Task: estimate the GFN1-xTB (tight binding) result for B2AsN (P-4m2).
Answer: cell volume 38.25 Å³, number of atoms in the cell 4 and volume per atom 9.562 Å³

Q: What does GGA-PBEsol give for S<sub>2</sub>TeTl<sub>2</sub> (Cmc2<sub>1</sub>)?
A: The cell volume V (20 atoms) is 533.1 Å³.

Task: estimate the HSE result for Ag<sub>2</sub>HgS<sub>2</sub>SnTe<sub>2</sub> (C2).
Answer: unit cell volume 465.0 Å³, number of atoms in the cell 16 and volume per atom 29.06 Å³

Q: What does r²SCAN+rVV10 give for RbSbSe<sub>3</sub>Sn (P2<sub>1</sub>/m)?
A: The cell volume V is 386.2 Å³, the number of atoms in the cell is 12 and the volume per atom is 32.18 Å³.

Q: What does GGA-PBE give for diamond cubic Si (Fd-3m)?
A: The volume of the conventional unit cell is 163.6 Å³ and the number of atoms in the cell is 8.

Q: What does HSE06+D3 give for Bi<sub>3</sub>S<sub>6</sub>Sc (R-3)?
A: The cell volume V (hexagonal axes) is 1506 Å³ and the number of formula units Z is 6.

Q: What does MACE-MPA-0 (machine-learned potential) give for ZrSc5Ru2Pt4 (I4/mmm)?
A: The cell volume V (Z = 2) is 422.3 Å³ and the volume per atom is 17.60 Å³.

Task: estimate the LDA+U result for O<sub>6</sub>PbSrTi<sub>2</sub> (P4/mmm).
Answer: volume of the conventional unit cell 117.7 Å³ and number of atoms in the cell 10

Task: estimate the r²SCAN result for Co<sub>5</sub>Hf<sub>6</sub>Ir (Immm).
Answer: volume of the conventional unit cell 389.5 Å³ and number of atoms in the cell 24

Q: What does MACE-MPA-0 (machine-learned potential) give for PdAu6AgIn2 (P3m1)?
A: The volume of the unit cell is 209.4 Å³ and the number of formula units Z is 1.

Q: What does r²SCAN+rVV10 give for F<sub>2</sub>LiNbO<sub>2</sub> (C2)?
A: The volume of the unit cell is 142.8 Å³ and the number of atoms in the cell is 12.

Task: estimate the HSEsol result for B1 OSr.
Answer: unit cell volume (8 atoms) 132.9 Å³ and volume per atom 16.61 Å³

Q: What does GGA-PBEsol give for Ni3Co4Ga (P4/mmm)?
A: The cell volume is 85.82 Å³, the number of atoms in the cell is 8 and the volume per atom is 10.73 Å³.

Task: estimate the r²SCAN result for AuLaPtSr (Amm2).
Answer: cell volume V (8 atoms) 216.1 Å³ and volume per atom 27.01 Å³

Q: What does SevenNet-l3i5 (machine-learned potential) give for Cd<sub>2</sub>HgS<sub>4</sub>Zn (P3m1)?
A: The unit cell volume (8 atoms) is 199.3 Å³ and the volume per atom is 24.92 Å³.

Task: estimate the r²SCAN+rVV10 result for Li4SrN2 (I41/amd).
Answer: unit-cell volume (28 atoms) 384.4 Å³

Task: estimate the SevenNet-l3i5 (machine-learned potential) result for AlCu<sub>2</sub>S<sub>3</sub>SeTl (P1).
Answer: conventional cell volume (Z = 1) 172.3 Å³

Q: What does BLYP give for RbKCaH4 (I4mm)?
A: The cell volume (14 atoms) is 299.2 Å³.

Task: estimate the r²SCAN result for O<sub>4</sub>SiSn (P2<sub>1</sub>2<sub>1</sub>2).
Answer: volume of the conventional unit cell 116.3 Å³, number of atoms in the cell 12 and volume per atom 9.692 Å³

Task: estimate the rVV10 result for C<sub>9</sub>Si<sub>3</sub>Sn<sub>4</sub> (P3m1).
Answer: unit cell volume (16 atoms) 213.4 Å³

Task: estimate the r²SCAN result for Cd<sub>2</sub>O<sub>6</sub>WZn (P2<sub>1</sub>/c).
Answer: unit cell volume (20 atoms) 229.2 Å³

Task: estimate the TM result for Ba<sub>2</sub>BiI (P4/mmm).
Answer: cell volume 176.4 Å³ and number of atoms in the cell 4

Task: estimate the PBE+U result for B<sub>2</sub>C<sub>2</sub>Fe<sub>5</sub>Gd<sub>2</sub> (C2/m).
Answer: conventional cell volume (22 atoms) 263.3 Å³

Q: What does GGA-PBEsol give for Heusler TiPd2Al (Fm-3m)?
A: The unit cell volume (16 atoms) is 235.9 Å³ and the volume per atom is 14.74 Å³.

Q: What does rev-vdW-DF2 give for TiMoTe4 (P-6m2)?
A: The unit cell volume (Z = 1) is 156.6 Å³.

Task: estimate the PET-OMat-S (machine-learned potential) result for HfLaO<sub>6</sub>Ta (P312).
Answer: volume of the unit cell (9 atoms) 130.8 Å³

Task: estimate the r²SCAN result for B<sub>2</sub>CTi<sub>2</sub> (R-3m).
Answer: volume of the conventional unit cell (hexagonal axes, Z = 6) 275.4 Å³

Q: What does r²SCAN give for Sc3MoN4 (P2/c)?
A: The unit-cell volume (16 atoms) is 174.4 Å³.

Q: What does r²SCAN give for AcO<sub>8</sub>Rb<sub>3</sub>V<sub>2</sub> (P-3m1)?
A: The cell volume is 269.6 Å³ and the number of formula units Z is 1.

Q: What does HSE give for Cu<sub>2</sub>Nb (P6/mmm)?
A: The volume of the conventional unit cell is 40.86 Å³ and the number of formula units Z is 1.

Task: estimate the GGA-PBEsol result for W5Mo4 (I4/mmm).
Answer: cell volume V 279.6 Å³ and number of atoms in the cell 18

Task: estimate the MACE-MPA-0 (machine-learned potential) result for Al<sub>2</sub>Ni<sub>3</sub>PdTi<sub>2</sub> (P-4m2).
Answer: unit cell volume (Z = 1) 106.9 Å³ and volume per atom 13.37 Å³